Computed values

Li3CdGa [P2_1/m] was studied in DFT (r2SCAN), where its colour CIELAB (L*) equals 76, its colour CIELAB (a*) equals 2, its colour CIELAB (b*) equals 3 and its colour CIELAB (C*) equals 4.

Ca2Cu3Ga4Al [P-4m2] was studied in DFT (r2SCAN), where its colour CIELAB (L*) equals 83, its colour CIELAB (a*) equals -6, its colour CIELAB (b*) equals 13 and its colour CIELAB (C*) equals 14.

Within DFT (r2SCAN), SrPdGe [P2_1/c] is found to have a colour CIELAB (L*) of 77, a colour CIELAB (a*) of -2, a colour CIELAB (b*) of 7 and a colour CIELAB (C*) of 7.

Within DFT (r2SCAN), Ti2NbBi [P4/mmm] is found to have a colour CIELAB (L*) of 81, a colour CIELAB (a*) of -1, a colour CIELAB (b*) of 5 and a colour CIELAB (C*) of 5.

Within DFT (r2SCAN), BaMg5Si3 [Cmcm] is found to have a colour CIELAB (L*) of 78, a colour CIELAB (a*) of 0.00, a colour CIELAB (b*) of -1 and a colour CIELAB (C*) of 1.

Hf2PtP2 [P6_3/mmc] was studied in DFT (r2SCAN), where its colour CIELAB (L*) equals 76, its colour CIELAB (a*) equals 1, its colour CIELAB (b*) equals 1 and its colour CIELAB (C*) equals 1.

Ta5Co [Cmmm] was studied in DFT (r2SCAN), where its colour CIELAB (L*) equals 80, its colour CIELAB (a*) equals 1, its colour CIELAB (b*) equals 2 and its colour CIELAB (C*) equals 2.

Within DFT (r2SCAN), Rh2Zn3 [P4/m] is found to have a colour CIELAB (L*) of 79, a colour CIELAB (a*) of 1, a colour CIELAB (b*) of 5 and a colour CIELAB (C*) of 5.